Computed values

Q: What does r²SCAN give for Zr3SiC (Cmcm, no. 63)?
A: The cell volume is 345.2 Å³ and the number of atoms in the cell is 20.

Q: What does r²SCAN+rVV10 give for WHf2O7 (P-1, no. 2)?
A: The volume of the conventional unit cell is 243.6 Å³ and the number of atoms in the cell is 20.

Q: What does PET-OMat-S (machine-learned potential) give for AlGaN2 (Pmc21, no. 26)?
A: The volume of the conventional unit cell (8 atoms) is 89.42 Å³.

Q: What does r²SCAN+rVV10 give for YK3Sb2Se6 (C2/m, no. 12)?
A: The unit-cell volume (Z = 2) is 690.0 Å³ and the volume per atom is 28.75 Å³.

Q: What does r²SCAN give for AlYGe (Cmcm, no. 63)?
A: The unit cell volume is 270.6 Å³ and the number of atoms in the cell is 12.

Q: What does r²SCAN give for SnBa2As2S6 (P-3, no. 147)?
A: The volume of the unit cell (Z = 1) is 308.4 Å³ and the volume per atom is 28.04 Å³.

Task: estimate the r²SCAN+D3(BJ) result for CTe2 (Pbcn).
Answer: cell volume V 419.3 Å³ and number of formula units Z 4

Q: What does r²SCAN give for Zn9Ir2Ca3 (Immm, no. 71)?
A: The volume of the unit cell (Z = 2) is 497.0 Å³.

Q: What does PBE+U give for AgNiGaF6 (P-31c)?
A: The cell volume V (Z = 2) is 227.7 Å³.

Task: estimate the GGA-PBEsol result for BiInAuNi3 (P3m1, no. 156).
Answer: unit-cell volume 91.82 Å³ and number of atoms in the cell 6

Task: estimate the r²SCAN result for Ti5Al2N3 (R-3m, no. 166).
Answer: conventional cell volume (hexagonal axes) 369.9 Å³, number of formula units Z 3 and volume per atom 12.33 Å³

Task: estimate the GGA-PBEsol result for Sn5STe4 (R-3m, no. 166).
Answer: cell volume (hexagonal axes) 882.6 Å³ and number of formula units Z 3

Task: estimate the r²SCAN result for Ni4MgS6 (R-3, no. 148).
Answer: unit-cell volume (hexagonal axes, Z = 3) 483.7 Å³ and volume per atom 14.66 Å³

Task: estimate the r²SCAN result for SnZn2SiN4 (Pc, no. 7).
Answer: volume of the conventional unit cell 188.8 Å³ and number of atoms in the cell 16

Q: What does r²SCAN give for Ge3Sn2Se5 (I4/mmm)?
A: The unit cell volume (20 atoms) is 497.7 Å³.

Task: estimate the LDA result for Al2NP (P-6m2, no. 187).
Answer: conventional cell volume (Z = 1) 63.16 Å³